When O9 Sr1 V3 (C2221) is calculated with r2SCAN meta-GGA, the effective mass of electrons is 6.50 m0.
When TiSi2(010) (Cmcm) deposited on BaSrTi2O6(110) [perovskite (100)] is calculated with r2SCAN+rVV10, the closest atomic contact across the interface is 1.99 Å and the dipole-induced potential shift at the interface is -0.59 eV.
We ran r2SCAN meta-GGA on Ru2Rh (Cmcm) and found that its hyperbolic bandwidth is 0.00 eV and its ⟨ε2^inter⟩ (800–2500 nm) is 87.
We ran SevenNet-0 (machine-learned potential) on Co2 Fe1 Sn1 (P4/mmm) (remark: doubtful: it relaxed to a cell whose proportions differ from the given one's by over 8%) and found that its formation energy from the elements is 0.01 eV atom⁻¹.